1. CsRb2As (space group Fm-3m), (100) surface: r²SCAN surface energy σ 0.22 J m⁻²
2. potassium tantalum fluoride K3TaF8 (space group P6_3mc): r2SCAN shifted to the HSE06 gap direct-transition absorption onset at α = 1 × 10⁴ cm⁻¹ 6.41 eV, calculated energy difference ΔE (absorption onset minus band gap) 0.52 eV, direct-transition absorption onset at α = 10 × 10⁴ cm⁻¹ 8.75 eV, absorption coefficient at 589 nm from direct transitions 0.00 per μm, maximum theoretical PV efficiency for a 0.5-micrometer-thick absorber (direct absorption only) 0.0 %
3. rubidium manganese copper telluride Rb2MnCu2Te4, (110)-cut slab, about 8 Å thick (on the ordered crystal's own axes): SOGGA work function 4.12 eV
4. ordered Ba0.25Sr0.75O (space group Cmmm), F replacing O, site 4h at 0.26 0 0.5: HSE06 charge-state transition level (+1/0) referenced to the VBM 4.16 eV, charge-state transition level (+1/0) under the CBM 0.01 eV
5. ytterbium silver oxide Yb3AgO6 (space group P-1): r²SCAN conduction-band effective mass at 8° from the a axis 18 m₀
6. thallium gold sulfide Tl2Au4S3 (space group Pmmn), at 300 K: r²SCAN median group velocity of heat-carrying phonons along the direction of highest thermal conductivity 0.91 km s⁻¹, median relaxation time τ of the heat carriers in the direction of maximum thermal conductivity 2.7 ps
7. copper oxide Cu2O3 (space group Cmmm): r²SCAN plasma frequency 2.30 eV, Fermi velocity vF (rms) 3.08 ×10⁵ m/s, figure of merit ρ0λ 31.7 ×10⁻¹⁶ Ω m², minimum unscreened plasma frequency 1.15 eV, maximum Drude plasma frequency 3.40 eV, product of bulk resistivity and mean free path (ρ0λ) along the optimal axis 16.0 ×10⁻¹⁶ Ω m²
8. CaAg6Ga2 intermetallic (space group P4/mmm): r²SCAN spectral extent of optical hyperbolicity 0.00 eV, mean ε2 over 800–2500 nm (interband only, no Drude term) 48
9. Ag3Sn2Si3P6 (space group I-43m), at 600 K: r²SCAN κph 0.63 W/(m·K), lattice thermal conductivity κ_pure of isotopically pure material 0.69 W/(m·K), phonon thermal conductivity for a grain size of 100 nm 0.59 W/(m·K), lattice thermal diffusivity 0.32 mm²/s, heat capacity at constant volume (Cv) 1.98 MJ/(m³ K), heat-capacity-weighted phonon–phonon linewidth in per cent of frequency 5.6
10. PNH2F2 (space group P2_1/c): r2SCAN+rVV10 shifted to the HSE06 gap refractive index along the b axis at 589 nm 1.57, 589 nm refractive index for polarization 14° off the c-axis 1.57, n (λ = 589 nm, E at 11° to a) 1.67
11. SrMgIn2Al (space group I-4m2): r²SCAN N(EF) 0.23 per eV per atom
12. VxMn1−xO2 (x = 0.75) (space group Pnma), chemically disordered alloy: r2SCAN+U mean atomic volume 10.7 Å^3/atom